DFT results

When In2Ga5As6Sb in R3m is calculated with PET-OMat-S (machine-learned potential), the cell volume (hexagonal axes) is 1107 Å³, the number of formula units Z is 3 and the volume per atom is 26.36 Å³.
We ran r2SCAN+rVV10 on Zr2SnS6 in C2/m and found that its cell volume (18 atoms) is 415.6 Å³.
When CsHf11Bi3 in P-3m1 is calculated with r2SCAN+rVV10, the cell volume (Z = 2) is 793.8 Å³.
We ran BEEF-vdW on ZnLuAlSe4 in I-4 and found that its cell volume is 401.6 Å³ and its number of atoms in the cell is 14.
We ran GGA-PBEsol on HfTaCu2 in P-6m2 and found that its cell volume (Z = 1) is 62.74 Å³ and its volume per atom is 15.69 Å³.
We ran GGA-PBEsol on Li2ScInO4 in I-4m2 and found that its cell volume (Z = 2) is 167.5 Å³.
We ran r2SCAN+rVV10 on Cu2Ta2Se5 in P2 and found that its cell volume (72 atoms) is 1539 Å³.
We ran GGA-PBEsol on Sn5C3Ge2 in I-4m2 and found that its cell volume (Z = 2) is 406.8 Å³.
When GaAl2B2As5 in R3m is calculated with PET-OMat-S (machine-learned potential), the cell volume (hexagonal axes, Z = 3) is 589.6 Å³.
We ran r²SCAN on BaSrHfNbO6 in F-43m and found that its cell volume (Z = 4) is 554.7 Å³.
When MgBeF4 in Cmcm is calculated with r²SCAN, the cell volume is 252.7 Å³ and the number of atoms in the cell is 24.
We ran r2SCAN+rVV10 on TiV2Cr in P4/mmm and found that its cell volume (Z = 1) is 54.22 Å³.
When Ag10PtAu in Fmmm is calculated with GGA-PBEsol, the cell volume is 790.8 Å³, the number of formula units Z is 4 and the volume per atom is 16.47 Å³.
When AuCuMn2Sb2 in Cm is calculated with GGA-PBE, the cell volume is 246.6 Å³ and the number of atoms in the cell is 12.
When Pd2Ge in I4/mmm is calculated with r²SCAN, the cell volume is 98.84 Å³ and the number of atoms in the cell is 6.
We ran r²SCAN on TiNb2Sn in P42/mmc and found that its cell volume is 147.8 Å³, its number of atoms in the cell is 8 and its volume per atom is 18.47 Å³.